Simulation summary

Calculations on La2Pd3GeSi4 (P-4m2) with DFT-r2SCAN yield an interband ε2 at 3 eV of 13 and an interband ε2 at 5 eV of 8.3.
Calculations on Y12SnSi4S28 (P1, no. 1) with r2SCAN+rVV10 yield a crystal density of 3.84 g/cm3 and a cohesive energy per atom of 5.45 eV per atom.
Calculations on Ta0.74Te0.26O2.37 glass with r2SCAN+rVV10 (remark: a learned potential made the glass; this method failed its lab check; its conductivities tend to be low) yield an Allen-Feldman thermal conductivity at 100 K of 0.320 W/(m·K), an Allen-Feldman thermal conductivity at 150 K of 0.425 W/(m·K), an Allen-Feldman thermal conductivity at 200 K of 0.500 W/(m·K), an Allen-Feldman thermal conductivity at 250 K of 0.555 W/(m·K), an Allen-Feldman thermal conductivity at 400 K of 0.650 W/(m·K) and an Allen-Feldman thermal conductivity at 500 K of 0.681 W/(m·K).
Calculations on La3Cu2 (I4/mmm, no. 139) with DFT-r2SCAN (remark: metallic, and in good metals electrons carry most of the heat) yield a ratio of bulk to shear moduli (K/G) of 2.02, a longitudinal sound velocity of 3.19 km/s, a transverse acoustic velocity of 1.74 km/s, a mean acoustic wave velocity of 1.94 km/s, a θ_Debye of 193 K and a κ_min of 0.41 W/(m·K).